Computed values

r2SCAN with HSE06 band edges predicts that antisite Mg on the Cu sublattice (Mg_Cu) in tetragonal Cu2MgO4 (I41/a) (in equilibrium with the phases into which the crystal would decompose) has a formation energy with the Fermi level at midgap of 2.36 eV.
r2SCAN+rVV10 with HSE06 band edges predicts that Sb vacancy in ZnAlSbTe (R3m) (in the growth that favours it most) (remark: further charges may be stable) has a formation energy with the Fermi level at midgap of 2.91 eV.
r2SCAN with HSE06 band edges gives Zr on La's site in La2O2Te (I4/mmm) (in the growth that favours it most) a formation energy with the Fermi level at midgap of 0.33 eV.
r2SCAN+rVV10 with HSE06 band edges predicts that antisite Se on the Mo sublattice (Se_Mo) in 3R-MoSeS (R3m) (in the growth that favours it most) has a formation energy with the Fermi level at midgap of 3.35 eV.
r2SCAN with HSE06 band edges predicts that Sb on Ge's site in Cu2GeSe3 (Cc) (in the growth that favours it most) (remark: further charges may be stable) has a formation energy with the Fermi level at midgap of 1.37 eV.
r2SCAN with HSE06 band edges predicts that F at the O position (F_O) in scheelite-type YVO4 (I41/a) (in the growth that favours it most) has a formation energy with the Fermi level at midgap of -0.10 eV.
r2SCAN with HSE06 band edges gives La on Sr's site in Sr3BN3 (P4/mmm) (site 1a at 0 0 0, in the growth that favours it most) (remark: further charges may be stable) a formation energy with the Fermi level at midgap of -0.32 eV.
r2SCAN+rVV10 with HSE06 band edges predicts that a Bi-site vacancy (V_Bi) in orthorhombic Sr2MgBiSb (Cmc21) (in the growth that favours it most) has a formation energy with the Fermi level at midgap of 1.23 eV.